First-principles data

compound	symmetry	system	theory	remark	result
CoRu7	P-6m2	-	r2SCAN meta-GGA	-	average spin moment m_s per Co site including the moments it induces 1.02 Bohr magnetons
CaTi2O4-type magnesium chromite	-	-	r²SCAN+U	-	vib. free energy (50 K) 75 meV atom⁻¹; vib. free energy (100 K) 75 meV atom⁻¹; vib. free energy (200 K) 69 meV atom⁻¹; vib. free energy (298 K) 58 meV atom⁻¹; vib. free energy (600 K) -13 meV atom⁻¹; vib. free energy (1000 K) -160 meV atom⁻¹
K2SiO2(OH)2·5H2O	P2_1, No. 4	-	r²SCAN+rVV10	-	ΔH_f -1.47 eV per atom
SrCuScSe3	Pnma	-	r2SCAN meta-GGA	-	EFG V_zz (Sr) 3.48 ×10²¹ V/m²; Sr-site field-gradient asymmetry parameter 0.04; size of the Sr NMR quadrupolar coupling C_Q 25.7 MHz; max. NQR freq. (Sr) 4.28 MHz; EFG V_zz (Cu) 1.07 ×10²¹ V/m²; Cu-site field-gradient asymmetry parameter 0.00
Sc3VO6	R-3, No. 148	-	r²SCAN+U	-	average vibrational frequency of the scandium atoms 286 cm^-1; average vibrational frequency of the vanadium atoms 304 cm^-1; average vibrational frequency of the oxygen atoms 425 cm^-1
YSbS3	P2_1/m, No. 11	-	r²SCAN+rVV10	-	Pugh's ratio B/G 1.92; longitudinal wave speed c_L 4.88 km s⁻¹; S-wave velocity V_S 2.71 km s⁻¹; average elastic wave velocity v_m 3.02 km s⁻¹; Debye temperature 316 K; minimum lattice contribution to the thermal conductivity 0.71 W/m-K
YAlC	Cmcm, No. 63	conduction electrons	r²SCAN + SOC	The undoped crystal's own electrons and holes change the coefficient by 10 μV/K or more up to 10²¹ per cm³ at 300 K, up to 10²¹ at 600 K and up to 10²¹ at 900 K, and the second set's often at heavier doping and lower temperature too. Those values hang on the overlap, and on giving electrons and holes the same relaxation time. r2SCAN can close a real gap. HSE06 gives these bands no gap	Seebeck coefficient at 900 K and a carrier concentration of 1e+18 cm⁻³ -17 μV K⁻¹; Seebeck coefficient at 900 K and a carrier concentration of 1e+19 cm⁻³ -17 μV K⁻¹; Seebeck coefficient at 900 K and a carrier concentration of 1e+20 cm⁻³ -18 μV K⁻¹; Seebeck coefficient at 900 K and a carrier concentration of 1e+21 cm⁻³ -18 μV K⁻¹
CoSi3P3	P21	at 600 K	r2SCAN meta-GGA	-	force from third-order IFCs as % of that from second-order IFCs at classical thermal displacements 19; four-phonon percentage of the total scattering rate of heat-carrying phonons 4; coherence contribution to lattice thermal conductivity in percent 3